TlBaAsS4 in P21/m | r2SCAN+rVV10 | average electron effective mass: 0.57 m_e
tetragonal La5Au2Bi in I4/mcm | r²SCAN | V/N: 31.6 A^3/atom
tetragonal Ag6(BO4)(SO4) in I41/amd | r²SCAN | solar-weighted absorptance of an optically thick sample: 81 % | visible light transmittance of a 10 nm film: 82 % | hyperbolic bandwidth: 0.23 eV | ⟨ε_2^inter⟩ (800–2500 nm): 3.2
tetragonal Zr2Co in I4/mcm | r²SCAN | interband ε_2 at 0.5 eV: 85 | interband ε_2 at 0.75 eV: 66 | interband ε_2 at 1 eV: 54 | interband ε_2 at 1.25 eV: 41 | interband ε_2 at 1.5 eV: 33 | interband ε_2 at 2 eV: 26
orthorhombic La3As2O in Immm | HSE06 (remark: without LO-TO splitting) | highest-frequency Γ mode without LO–TO splitting: 217 cm-1
tetragonal BiCu3Se4 in I-42m | r²SCAN | G: 16.9 GPa | E: 46.6 GPa | transverse contraction ratio: 0.38 | ρ: 6.36 g/cc | hydrostatic bulk modulus: 63.8 GPa | elastic anisotropy index Aᵁ: 0.42
hexagonal HoCd2 in P6/mmm | r²SCAN | optical dielectric constant (real part, 633 nm): -7.7 | imaginary part of the dielectric function at 633 nm: 12
rhombohedral HfZr3C4 in R-3m | r²SCAN | G: 177 GPa | E: 424 GPa
triclinic Zn2GeSiSbAs3 in P1 | r²SCAN | ρ: 5.127 g/cc | average distance from each atom to its closest neighbor: 2.427 Å | lattice constant a: 5.745 Å | unit cell dimension b: 5.768 Å | lattice constant c: 6.939 Å | mean As–neighbor distance (4 nearest neighbors): 2.442 Å
orthorhombic AgAl11O17 in Cmcm | r²SCAN | nearest-neighbour Al–O distance: 1.68 Å | nearest-neighbour Ag–O distance: 2.73 Å
K2Fe2NpO6 in Cm | r2SCAN+U | formation energy relative to the convex hull: 164 meV atom⁻¹ | ρ: 5.26 g/cc
orthorhombic Rb2CuVS4 in Fddd, neutral S vacancy (Vac_{S}), S-rich chemical potentials | r2SCAN+rVV10 | formation energy before geometry optimization: 3.55 eV | change in total magnetic moment: 0.0 μB